Q: What does r²SCAN give for Fe substituting for Pd (site 1 of 4) in Pd20Te7 (space group R-3) (1 in 20)?
A: The N(E) within ~0.4 eV of E$_{F}$ is 0.442 states/eV per atom, the spin polarisation near the Fermi level is -7.33 %, the total spin magnetic moment of the cell is 3.41 μ_B and the maximum local spin moment is 3.213 μ_B.